Simulation summary

TiC2O6 [Pa-3] / HSE06 / calculated minimum direct band gap 3.88 eV
SrGeV2O8 [P-3] / HSE06 / calculated minimum direct band gap 4.90 eV / calculated Eg (with SOC) 4.81 eV
U2NiRbS4 [Cmcm] / HSE06 / calculated minimum direct band gap 0.64 eV
Na2B2S7 [C2/c] / HSE06 / calculated minimum direct band gap 3.63 eV / calculated Eg (with SOC) 3.51 eV
CrV3Sb2P6O24 [P1] / r2SCAN+U / calculated minimum direct band gap 1.46 eV / calculated Eg (with SOC) 1.42 eV
zinc-blende MnTe / HSE06+D3 / calculated minimum direct band gap 2.77 eV / calculated Eg (with SOC) 2.62 eV / D_calc 4.97 g/cc [experiment: MnTe (hexagonal, P63/mmc): density = 6 g/cm³ (298 K); MnTe (zincblende, F-43m): band gap = 3.2 eV (film, metastable, MBE-grown), band gap = 3.2 eV (film)]
Y2Ce5O13 [R3m] / HSE06 / calculated minimum direct band gap 2.80 eV / calculated Eg (with SOC) 2.61 eV / calculated minimum direct band gap with spin-orbit coupling 2.67 eV
MgMnPa2O8 [C2] / r2SCAN / calculated minimum direct band gap 2.17 eV / calculated Eg (with SOC) 2.00 eV